Computed values

PbRb<sub>2</sub>O<sub>2</sub> in P-1, triclinic
functional: Kwant, on bands from HSE06 with spin-orbit coupling
remark: or more
tunnelling resistance at zero bias: 5 log₁₀ of Ω cm²